| Crystal | Space group | Method | Result |
|---|---|---|---|
| monoclinic AlNbO₄ | C2/m | PET-OMAD-S (machine-learned potential) | volume of the unit cell 282.5 Å³; number of atoms in the cell 24 |
| ordered TaAs₀.₂₅P₀.₇₅ | Cm | GGA-PBEsol | cell volume 253.2 Å³; number of atoms in the cell 16 |
| NbFe₂Rh₃ | P4mm | r²SCAN | conventional cell volume (24 atoms) 327.6 Å³; volume per atom 13.65 Å³ |
| Sr2SiO4 | I4/mmm | GGA-PBEsol | unit-cell volume (Z = 2) 167.0 Å³ |
| fluorite-type YH₂ | - | MACE-MPA-0 (machine-learned potential) | volume of the unit cell 142.4 Å³; number of formula units Z 4 |
| Mg4HgO5 | C2/m | SevenNet-0 (machine-learned potential) | unit-cell volume 216.6 Å³; number of atoms in the cell 20; volume per atom 10.83 Å³ |
| CaInAlGe₂ | P3m1 | rev-vdW-DF2 | volume of the conventional unit cell 119.8 Å³; number of atoms in the cell 5 |
| ScAgCuIn | F4̄3m | HSE12 | conventional cell volume 287.0 Å³; number of atoms in the cell 16 |
| MgSbSiF₉ | R3c | r2SCAN+rVV10 | unit cell volume (hexagonal axes, Z = 6) 905.0 Å³ |
| MnCo | Pm3̄m | r²SCAN | unit cell volume (2 atoms) 22.94 Å³ |
| Nb₆Si₅ | Ibam | r²SCAN | cell volume V 691.2 Å³; number of formula units Z 4 |
| Mg2HgZnTe4 | Pm | HSE | cell volume 262.9 Å³; number of atoms in the cell 8 |
| SnC3O8 | C2 | r²SCAN | unit cell volume (Z = 2) 224.3 Å³ |
| AuSbS2 | P-1 | r²SCAN | volume of the conventional unit cell 221.1 Å³; number of atoms in the cell 8 |
| Ca2SnPbO6 | P4/mmm | TPSS | conventional cell volume (10 atoms) 142.5 Å³ |
| Au3Ni4In2 | C2/m | HSE | volume of the unit cell 267.1 Å³; number of formula units Z 2 |